Computed values

Calculations on V<sub>2</sub>MoSiO<sub>6</sub> (P1) with r2SCAN+U yield a Curie point temperature of 708 K, a MFA critical temperature T<sub>c</sub> of 1620 K, a Curie-Weiss temperature θ<sub>CW</sub> of -1590 K, a width of the magnon spectrum of 335 meV, a magnon stiffness constant D of 797 meV Å² and an exchange stiffness constant of 6.4 pJ/m.

Calculations on KMnPO3F3 (P21/c) with r2SCAN+U yield a Curie point temperature of 13 K, a MFA critical temperature T<sub>c</sub> of 32 K, a Curie-Weiss temperature θ<sub>CW</sub> of 32 K, a width of the magnon spectrum of 7.9 meV, a magnon stiffness constant D of 5.3 meV Å² and an exchange stiffness constant of 0.07 pJ/m.

Calculations on ZrRu<sub>2</sub>Zn (P4/mmm) with r2SCAN yield a Curie point temperature of 111 K, a MFA critical temperature T<sub>c</sub> of 135 K, a Curie-Weiss temperature θ<sub>CW</sub> of 135 K and a width of the magnon spectrum of 398 meV.

Calculations on Ti<sub>3</sub>Cu<sub>3</sub>Ga<sub>2</sub> (Pmmm) with r2SCAN yield a Curie point temperature of 149 K, a MFA critical temperature T<sub>c</sub> of 334 K, a Curie-Weiss temperature θ<sub>CW</sub> of 317 K and a width of the magnon spectrum of 509 meV.